## 4H-silicon carbide, defect pair of Be incorporated on the Si sublattice and vanadium incorporated on the Si sublattice
r2SCAN meta-GGA results
Eb for (Be(Si)–V(Si)) (q = 0) from Be(Si) (q = -1) + V(Si) (q = +1) (positive = bound): 0.72 eV
Eb for (Be(Si)–V(Si)) (q = -1) from Be(Si) (q = -1) + V(Si) (q = 0) (positive = bound): 1.43 eV
Eb for (Be(Si)–V(Si)) (q = -2) from Be(Si) (q = -2) + V(Si) (q = 0) (positive = bound): 0.38 eV

## beta-silicon nitride [P63/m], Hf-P pair (Hf(Si)–P(Si))
HSE06 hybrid DFT results
remark: some electrons of Hf_Si–P_Si(-5) may be the host's own; Hf_Si–P_Si(-5) may not be converged; some electrons of Hf_Si(-2) may be the host's own; some electrons of P_Si(-3) may be the host's own
Eb for (Hf(Si)–P(Si)) (q = -5) from Hf(Si) (q = -2) + P(Si) (q = -3) (positive = bound): 0.64 eV

## alpha-quartz SiO2 [P3221], vacancy of Si next to interstitial H
HSE06 hybrid DFT results
remark: v_Si–H_i(-1) may not be converged
Eb for EF at midgap (positive = bound): 3.88 eV

## β-gallium(III) oxide, Be-Zn pair (Be(Ga)–Zn(Ga))
HSE06 hybrid DFT results
remark: the host may rearrange around Be_Ga–Zn_Ga(+2)
Eb for Fermi level at the host's own trapped hole's level (positive = bound): 0.50 eV